{"compound": "I4_1/amd HfSiO4 (101) deposited on P-43m Cu3TaSe4 (110)", "method": "r2SCAN+rVV10", "work of separation W_sep [J/m²]": 0.78, "smallest cross-interface atomic separation [Å]": 1.96, "potential step due to the interface dipole [eV]": -0.51}
{"compound": "Fm-3m BaF2(111) on I41/amd CaCrO4(100)", "method": "r2SCAN+rVV10", "work of separation W_sep [J/m²]": 0.667, "smallest cross-interface atomic separation [Å]": 2.16, "potential step due to the interface dipole [eV]": 0.123}